DFT results

| Compound | Symmetry | Method | Optical dielectric constant (real part, 633 nm) | Imaginary permittivity ε″ at 633 nm |
|---|---|---|---|---|
| NiIr3 | P-6m2 | DFT-r2SCAN | -13 | 32 |
| Pd12Bi3Te | P4/mmm | DFT-r2SCAN | -6.3 | 36 |
| IrZn2Al | I4/mmm | DFT-r2SCAN | 7.8 | 13 |
| Ti9In2Ga | P4/mmm | DFT-r2SCAN | -6.7 | 26 |
| Y5SnS4 | I4/m | DFT-r2SCAN | 2.5 | 5.2 |
| Mg3In2Bi | P4/mmm | DFT-r2SCAN | -14 | 25 |
| SrPt2Ge2 | P4/nmm | DFT-r2SCAN | -11 | 13 |
| La2Ni4GeP3 | P4mm | DFT-r2SCAN | -0.89 | 15 |
| SrAg2GaSn | I4mm | DFT-r2SCAN | -2.7 | 13 |
| YMg2Sb2 | P-3m1 | r2SCAN+rVV10 | 10 | 5.0 |
| Ba2Pd6ZnAs | C2/m | DFT-r2SCAN | 5.8 | 18 |
| LaMg2AuGe | I4mm | DFT-r2SCAN | -5.3 | 27 |
| hexagonal NiTe | - | DFT-r2SCAN | -9.6 | 12 |
| La8Mg2Zn | C2/m | DFT-r2SCAN | -14 | 24 |
| Hf5ZnSb3 | P63/mcm | DFT-r2SCAN | 0.77 | 23 |
| MgNbFe4 | F-43m | DFT-r2SCAN | 2.8 | 25 |
| Ta2MnRh | P4/mmm | DFT-r2SCAN | 6.9 | 29 |
| YScPTe | R3m | DFT-r2SCAN | 6.9 | 12 |
| PdCu2Zn4 | I4/mmm | DFT-r2SCAN | -19 | 6.0 |
| K6PtAs2 | R-3m | r2SCAN+rVV10 | 7.2 | 3.6 |
| ThTcAl | Pnma | DFT-r2SCAN | 12 | 27 |
| Cu8Zn2Al | C2/m | DFT-r2SCAN | -16 | 2.7 |
| Sc3PdC4 | Immm | DFT-r2SCAN | -2.1 | 12 |
| In12Bi3Sb | P4/mmm | r2SCAN+rVV10 | -31 | 21 |